Task: estimate the r²SCAN result for the calcium bismuth oxide CaBi₂O₄ in C2/c, no. 15.
Answer: unit-cell volume (Z = 16) 1978 Å³

Task: estimate the r2SCAN+rVV10 result for the barium neodymium selenide BaNd₄Se₆ in Cmcm, no. 63.
Answer: unit-cell volume (44 atoms) 1279 Å³